Compound	Space group	Case	Functional	Result
TlMo6O17	P-3m1	(0001) surface	r2SCAN meta-GGA	WF 4.7 eV
tetragonal HfZrZn2	No. 123	-	r2SCAN meta-GGA	perceptual lightness L* 80; a* coordinate in CIELAB color space -2; CIE 1976 b* coordinate 1; CIELAB chroma C* 2
monoclinic CePd2Sn2	No. 11	-	r2SCAN meta-GGA	average QTAIM charge of Ce 1.58 e; average QTAIM charge of Pd -0.93 e; average QTAIM charge of Sn 0.14 e
monoclinic Tl3Bi2SbSe6	No. 12	antimony-121 Mössbauer spectra	r²SCAN+rVV10	Sb isomer shift relative to InSb -7.91 mm/s; Sb quadrupole coupling constant 0.16 mm/s; Vzz at the Sb nucleus -0.37 ×10²¹ V/m²; asymmetry parameter η of the Sb EFG tensor 0.70
monoclinic In2Al2N3Sb	No. 6	-1.5% isotropic strain within the (100) plane	GGA-PBEsol	atomic volume 16 Å3/atom
tetragonal Zr3Bi	No. 123	-	r2SCAN meta-GGA	perceptual lightness L* 78; a* coordinate in CIELAB color space -1; CIE 1976 b* coordinate 2; CIELAB chroma C* 2
monoclinic Be12SiB6	No. 8	-	GGA-PBEsol	density 2.25 g cm⁻³; electronic density of states at the Fermi level N(EF) 0.13 per eV per atom
Im-3m Ra(110) on Pm-3m BaSnO3(110)	-	-	r²SCAN+rVV10	smallest cross-interface atomic separation 2.42 Å; interface dipole Δ -1.78 eV